Calculated properties

| compound | space group | functional | remark | Be2Zn3CdSe4Te2–Be2Zn3CdS4Te2 mixing energy (P1 endmembers as reference) [meV per atom] |
|---|---|---|---|---|
| Be2Zn3CdSe2S2Te2 | P1 | WC | doubtful: it includes the strain energy of another functional's geometry | 9.747 |